r²SCAN+rVV10 gives PtIrSe₄ (platinum iridium selenide) in #10 a resistivity times mean free path along worst axis of 35.5 ×10⁻¹⁶ Ω m².

r2SCAN gives La₂Co₄GaGe₃ (lanthanum cobalt gallium germanide) in #115 a resistivity times mean free path along worst axis of 44.0 ×10⁻¹⁶ Ω m².

r2SCAN predicts that Y₃Rh₂Si₄ (yttrium rhodium silicide) in #12 has a resistivity times mean free path along worst axis of 34.4 ×10⁻¹⁶ Ω m².

r2SCAN predicts that SrPd₂AlSn intermetallic in #129 has a resistivity times mean free path along worst axis of 19.5 ×10⁻¹⁶ Ω m².

r2SCAN gives BaAlSn intermetallic in #194 a resistivity times mean free path along worst axis of 40.3 ×10⁻¹⁶ Ω m².

r²SCAN+rVV10 predicts that La₂AgSnSe₅ (lanthanum silver tin selenide) in #36 has a resistivity times mean free path along worst axis of 53.4 ×10⁻¹⁶ Ω m².

r2SCAN predicts that ErNiB₄ (erbium nickel boride) in #55 has a resistivity times mean free path along worst axis of 34.9 ×10⁻¹⁶ Ω m².

r2SCAN gives elemental potassium in #63 a resistivity times mean free path along worst axis of 23.3 ×10⁻¹⁶ Ω m².

r2SCAN gives CrPd₆Cu intermetallic in #123 a resistivity times mean free path along worst axis of 12.0 ×10⁻¹⁶ Ω m².

r2SCAN predicts that La₂Rh₄ZnP₃ (lanthanum rhodium zinc phosphide) in #115 has a resistivity times mean free path along worst axis of 55.0 ×10⁻¹⁶ Ω m².

r2SCAN predicts that TaMo₅ intermetallic in #12 has a resistivity times mean free path along worst axis of 8.60 ×10⁻¹⁶ Ω m².

r2SCAN gives PaNp₂S₆ (protactinium neptunium sulfide) in #71 a resistivity times mean free path along worst axis of 237 ×10⁻¹⁶ Ω m² and a spin polarisation of current of 100 %.

r2SCAN gives Sr₂Rh₄Bi₃Sb (strontium rhodium bismuth antimonide) in #115 a resistivity times mean free path along worst axis of 75.7 ×10⁻¹⁶ Ω m².

r2SCAN gives Y₂Ni₃Si (yttrium nickel silicide) in #194 a resistivity times mean free path along worst axis of 24.6 ×10⁻¹⁶ Ω m².

r2SCAN predicts that IrPt4 in I4/m has a resistivity times mean free path along worst axis of 6.37 ×10⁻¹⁶ Ω m².

r2SCAN predicts that ordered Zr₀.₈Ti₀.₂ in #72 has a resistivity times mean free path along worst axis of 22.0 ×10⁻¹⁶ Ω m².